Calculated properties

We ran DFT (LDA) on rock-salt cadmium(II) sulfide [Fm-3m] and found that its unit cell volume is 151.9 Å³ and its number of formula units Z is 4.
We ran PET-MAD-S 1.6 (machine-learned potential) on Ge5N8Si [Pm] and found that its cell volume V is 167.5 Å³, its number of formula units Z is 1 and its volume per atom is 11.96 Å³.
We ran DFT (r2SCAN) on half-Heusler CoSbZr and found that its unit cell volume is 223.1 Å³, its number of formula units Z is 4 and its volume per atom is 18.59 Å³.
We ran r²SCAN+rVV10 on skippenite (Bi2Se2Te) and found that its unit cell volume (hexagonal axes, Z = 3) is 464.2 Å³.
We ran DFT-PBE on DyFe3Ge2 [P6/mmm] and found that its unit cell volume is 91.26 Å³ and its number of atoms in the cell is 6.
When Co8MoNb2Ta [P-4m2] is calculated with MACE-MPA-0 (machine-learned potential), the unit cell volume (Z = 1) is 151.2 Å³.
We ran PET-MAD-S 1.6+D3(BJ) (machine-learned potential) on In2SeTe [Cm] and found that its unit cell volume (24 atoms) is 776.0 Å³ and its volume per atom is 32.33 Å³.
When PbSe2Sn [Pmm2] is calculated with PET-OMAD-S (machine-learned potential), the unit cell volume (Z = 1) is 110.1 Å³.
When C5Hf4Ti [I4/m] is calculated with MACE-MPA-0 (machine-learned potential), the volume of the unit cell is 243.9 Å³ and the number of formula units Z is 2.
When Ag4Sn [R-3m] is calculated with DFT (LDA), the unit cell volume (hexagonal axes, 15 atoms) is 267.4 Å³.
When Pb2S3Sn [Pmmn] is calculated with DFT-PBEsol, the unit cell volume is 300.7 Å³ and the number of formula units Z is 2.
When Al4GaSb5 [I-4] is calculated with DFT (r2SCAN), the unit cell volume is 587.0 Å³ and the number of atoms in the cell is 20.
We ran DFT (r2SCAN) on Sc3RuGaAl2Ge2 [Amm2] and found that its volume of the unit cell is 312.8 Å³ and its number of atoms in the cell is 18.
We ran DFT-PBEsol on InPd2Zr3 [P4/mmm] and found that its conventional cell volume is 114.3 Å³ and its number of atoms in the cell is 6.
We ran DFT-PBEsol on HfTi5C2 [Pm] and found that its unit cell volume (8 atoms) is 118.7 Å³.
When Ag4F12Rb3 [Im-3m] is calculated with DFT (r2SCAN), the unit-cell volume (Z = 2) is 630.8 Å³.
We ran DFT (r2SCAN) on sodium yttrium chloride [R-3] and found that its unit cell volume (hexagonal axes, Z = 3) is 787.8 Å³.
We ran DFT-PBE on hexagonal BaZrSe3 [P63/mmc] and found that its cell volume V (10 atoms) is 291.5 Å³.
When PbTe2Zn [R3m] is calculated with HSE06+D3, the unit cell volume (hexagonal axes, Z = 3) is 422.4 Å³ and the volume per atom is 35.20 Å³.
When BiP2S7Tl2 [C2/c] is calculated with vdW-DF2, the volume of the unit cell is 2796 Å³ and the number of atoms in the cell is 96.
We ran PET-OMat-S (machine-learned potential) on Ni5Pt [Pmmm] and found that its unit cell volume (Z = 1) is 70.22 Å³.
When AlCuTe4Zn2 [Ama2] is calculated with hybrid DFT (HSE06), the conventional cell volume is 906.0 Å³ and the number of formula units Z is 4.
We ran GAM on SiSn3 [I-42d] and found that its volume of the unit cell is 408.3 Å³ and its number of formula units Z is 4.
We ran PET-OMat-S (machine-learned potential) on MnAlSn [Pnma] and found that its conventional cell volume is 189.6 Å³ and its number of atoms in the cell is 12.